Computed values

We ran DFT-HSE06 on BaZnOS [Cmcm] and found that its calculated minimum direct energy gap is 3.76 eV. We ran DFT-r2SCAN on defect chalcopyrite ZnGa2Te4 and found that its calculated minimum direct energy gap is 1.55 eV. Measurements on it find a band gap of 1.35 eV (defect chalcopyrite, 298 K, structure assignment uncertain). When O5 Ru1 S1 [C2/c] is calculated with DFT-HSE06, the calculated minimum direct energy gap is 2.23 eV. We ran DFT-HSE06 on Be2 C2 Si1 [P-4m2] and found that its calculated minimum direct energy gap is 1.80 eV.